formula & symmetry & theory & remark & result & expt. \\
\hline
amorphous Ge50S27Te23 & - & r2SCAN+rVV10 & a learned potential made the glass & vibrational entropy at 300 K 4.67 k_B per atom; zero-point energy 28.9 meV/atom & - \\
NbPt3 & Pm-3m, cubic & DFT (r2SCAN) & - & lowest optical phonon at the zone centre (negative if imaginary) 101.5 cm⁻¹; mean linear thermal expansion coefficient at 300 K 9.379 10⁻⁶/K; mean Grüneisen parameter at 300 K 2.891; heat capacity at constant pressure at 300 K 102.24 J/(mol K); entropy at 298.15 K 163.44 J/(mol K) & - \\
RbAuBr4 & P21/c, monoclinic & r2SCAN+rVV10 & - & isochoric heat capacity (50 K) 85.8 J/(mol K); isochoric heat capacity (100 K) 121.2 J/(mol K); isochoric heat capacity (200 K) 140.4 J/(mol K); isochoric heat capacity (298 K) 145.2 J/(mol K); isochoric heat capacity (600 K) 148.8 J/(mol K); isochoric heat capacity (1000 K) 149.4 J/(mol K) & - \\
Sr2SSe & R-3m, rhombohedral & DFT (r2SCAN) & - & entropy at 298.15 K 148.24 J/(mol K) & - \\
amorphous 57.1In2O3–33.3Ga2O3–9.5SnO2 (mol%) & - & r2SCAN+rVV10 & a learned potential made the glass & vibrational entropy at 300 K 2.56 k_B per atom; zero-point energy 64.1 meV/atom & - \\
α-ZrSi & Pnma & PET-OMAD-S (machine-learned potential) & - & lowest optical phonon at the zone centre (negative if imaginary) 145.7 cm⁻¹; mean linear thermal expansion coefficient at 300 K 8.939 10⁻⁶/K; mean Grüneisen parameter at 300 K 1.689; heat capacity at constant pressure at 300 K 44.58 J/(mol K); entropy at 298.15 K 48.72 J/(mol K) & ZrSi (phase not stated): linear thermal expansion coefficient = 8.3 10⁻⁶/K \\
MgV2O2F6 & P1 & r2SCAN+U & - & isochoric heat capacity (50 K) 34 J/(mol K); isochoric heat capacity (100 K) 91 J/(mol K); isochoric heat capacity (200 K) 173 J/(mol K); isochoric heat capacity (298 K) 214 J/(mol K); isochoric heat capacity (600 K) 255 J/(mol K); isochoric heat capacity (1000 K) 267 J/(mol K) & - \\
CaNi2In2 & I4/mmm, tetragonal & PBEsol+DMFT & - & electronic heat capacity coefficient γ 9.365 mJ/(mol K²) & - \\